PET-OMat-S (machine-learned potential) predicts that Pb2Mg2STe2Se (space group Amm2) has a lowest zone-center optical phonon frequency (negative if imaginary) of -40.95 cm^-1. r2SCAN with HSE06 band edges predicts that the point defect Bi_Pb in orthorhombic PZT 20/80 (space group Cmm2, orthorhombic) (crystallographic site 4e, x/a = 0, y/b = 0.2, z/c = -0.01) (remark: further charges may be stable) has a number of unpaired spins in charge state +1 of 0.00 and a number of unpaired spins in charge state 0 of 1.